| Compound | Space group | Functional | Result |
|---|---|---|---|
| CaLiGa3 | I-4m2 | DFT-LDA | cell volume (10 atoms) 182.8 Å³; volume per atom 18.27 Å³ |
| zirconium oxide | P4_2/nmc, #137 | MS1 | cell volume 68.73 Å³; number of atoms in the cell 6; volume per atom 11.45 Å³ |
| NiMn2O6 | C2/m, #12 | r2SCAN+U+rVV10 | cell volume (Z = 4) 366.8 Å³ |
| La8AsP3Se4 | C2, #5 | GGA-PBEsol | cell volume (32 atoms) 871.1 Å³; volume per atom 27.22 Å³ |
| LaNi2P2 | I4/mmm, #139 | AM05 | cell volume 148.1 Å³; number of formula units Z 2 |
| CsCNSe | Pnma, #62 | GGA-PBEsol | cell volume (16 atoms) 433.5 Å³ |
| zirconium silicon sulfide | P4/nmm, #129 | BLYP | cell volume 109.3 Å³; number of atoms in the cell 6 |
| VAsO4 | Cmmm | r2SCAN+U | cell volume 116.5 Å³; number of atoms in the cell 12 |
| Sr3PbO4 | Amm2, #38 | r2SCAN+rVV10 | cell volume 274.7 Å³; number of atoms in the cell 16; volume per atom 17.17 Å³ |
| V4MoSn | Amm2, #38 | GGA-PBEsol | cell volume (Z = 2) 173.8 Å³; volume per atom 14.48 Å³ |
| V2W2CN | I-4m2, #119 | GGA-PBEsol | cell volume 134.5 Å³; number of formula units Z 2 |
| MgZr3Ti2 | P4/mmm, #123 | EAM (force field) | cell volume (Z = 1) 125.1 Å³; volume per atom 20.85 Å³ |
| Ca3Zn2P4 | C2/m, #12 | HSE | cell volume (Z = 2) 369.0 Å³; volume per atom 20.50 Å³ |
| SrCe2N3 | P6_3/mmc, #194 | r²SCAN | cell volume 204.0 Å³; number of formula units Z 2 |
| LaYNb2O8 | C2, #5 | MACE-MPA-0 (machine-learned potential) | cell volume 326.0 Å³; number of atoms in the cell 24 |
| CaCdI4 | C2/m, #12 | PET-OMAD-S+D3(BJ) (machine-learned potential) | cell volume (12 atoms) 408.4 Å³ |